Compound, Functional, Remark, Result
a-SiC6.5N0.833 (density 2.851 g/cm³), r2SCAN+rVV10, a learned potential made the glass, Young's modulus E 372.826 GPa; average number of nearest neighbors per atom 3.407; average bond length 1.570 Å; formation energy 0.370 eV atom⁻¹; pressure P 7.630 GPa
a-SiC0.262N0.277 (density 2.502 g/cm³), r2SCAN+rVV10, a learned potential made the glass, Young's modulus E 164.321 GPa; average bond length 2.041 Å; formation energy -0.103 eV atom⁻¹; pressure P -5.165 GPa